Simulation summary

At the r2SCAN level, NiCrSi (Pnma) shows an ω_p of 1.88 eV, a Fermi-surface rms average of v_F of 1.92 ×10⁵ m/s, a λ × ρ_0 of 30.1 ×10⁻¹⁶ Ω m², a ħω_p,min of 1.29 eV, a largest principal value of ω_p of 2.69 eV and a ρλ product along the best axis of 15.4 ×10⁻¹⁶ Ω m².
According to r2SCAN, LaY2In6 (P6/mmm) has an ω_p of 3.95 eV, a Fermi-surface rms average of v_F of 5.29 ×10⁵ m/s, a λ × ρ_0 of 19.3 ×10⁻¹⁶ Ω m², a ħω_p,min of 3.42 eV, a largest principal value of ω_p of 4.85 eV and a ρλ product along the best axis of 13.4 ×10⁻¹⁶ Ω m².